First-principles data

* NiIn2GeO6 (Pna21): r2SCAN+U calculated direct gap Eg^dir 1.39 eV
* Bi2OS2 (P4/nmm), (001) surface, ending in S over Bi, from the bulk band edges: HSE06 hybrid DFT surface electron affinity χ 4.14 eV
* VTa2Ba3O9 (#164): r2SCAN+U formation energy relative to the convex hull 0.0 meV per atom, density ρ 7.82 g/cm³, ΔHf (incl. SOC) -3.296 eV per atom
* HgCd3Te4 (P-4m2), Mn on Cd's site, site 2f at 0.5 0.5 0.25: r2SCAN+rVV10 with HSE06 band edges unpaired electron number in the q = 0 state 5
* C3H12TlN (#160), at 3 GPa: DD-RSH-CAM calculated direct band gap 7.577 eV
* Sn4Cu2Ag (#12): DFT-LDA (remark: doubtful: it includes the strain energy of another functional's geometry) ΔHf 0.01 eV per atom
* ZnCd3At8 (P-3m1): r2SCAN+D3(BJ) mean atomic volume 38.0 Å³/atom
* Cu(BF4)F (P4/n): r2SCAN meta-GGA mean atomic volume 10.8 Å³/atom
* Pm-3m ScAl3(110) on Fm-3m Rb2O(110), fit 3: r2SCAN+rVV10 (remark: this method failed a lab check: work of separation) work of separation W_sep 1.54 J/m2
* NaBa2O (Cmme): DFT (PBEsol) bulk modulus 11 GPa
* Cd3MgO4 (#215), at 300 K: r2SCAN meta-GGA median free path of the heat carriers 54 nm, median speed of heat-carrying phonons 2.2 km s⁻¹, median lifetime of heat-carrying phonons 21 ps
* NbSe3 (Cmcm): HSE06 hybrid DFT calculated band gap 0.00 eV [experiment: NbSe3 (P21/m): band gap = 0 eV (a metal, no gap)]
* RuMn3Ta2 (#194): PBEsol+DMFT at 600 K with a fixed double counting smaller of the magnetic-ion shares of the valence and conduction band edge states in DMFT, taken as 0 when no gap exists or a wide band sets it 0.00 %
* α-TaBiO4, H_i: r2SCAN with HSE06 band edges (+1/−1) CTL above the VBM 3.52 eV, (+1/−1) CTL below the CBM 0.93 eV
* CaF2 (Fm-3m), Y on Ca's site next to interstitial F: HSE06 hybrid DFT (remark: the host may rearrange around Y_Ca–F_i(-1); the host may rearrange around Y_Ca–F_i(-2)) (−1/−2) CTL above the VBM 9.27 eV, (−1/−2) CTL below the CBM 0.18 eV
* Ni8BaP4 (#87): r2SCAN meta-GGA single-crystal elastic constant C16 14.9 GPa
* PtCs4O4 (#12), +1.5% biaxial strain in the (001) plane: r2SCAN meta-GGA mean atomic volume 24.9 Å³/atom
* AlNi2Ca (#59): r2SCAN meta-GGA DOS at the Fermi level 0.41 per eV per atom
* zinc-blende GaAs (F-43m), Te on As's site next to a vacancy of As: r2SCAN meta-GGA (remark: Te_As–v_As can rearrange into a lower defect) metastable (+2/+1) CTL above the VBM 0.40 eV
* GaSnO4B (#62): r2SCAN shifted to the HSE06 gap long-wavelength index of refraction 2.00, electronic dielectric constant 4.01, refractive index n (λ = 589 nm) 2.07, long-wavelength birefringence 0.134, birefringence (λ = 589 nm) 0.168, Abbe value 21
* P42/mnm RuIn3(101) on Pm-3m Ca3BiN(110): r2SCAN+rVV10 with HSE06 band edges conduction band offset of RuIn3 with respect to Ca3BiN -0.30 eV
* Sn2InSr2 (#12): r2SCAN meta-GGA ΔHf -0.66 eV per atom
* tsumoite (BiTe), at 300 K: r2SCAN+rVV10 median speed of heat-carrying phonons along the highest-κ direction 0.82 km s⁻¹, median lifetime of phonons carrying heat along the best-conducting direction 15 ps
* SnAgCaKO4 (#14): r2SCAN+rVV10 magnetic moment per atom 0.00 μ_B/atom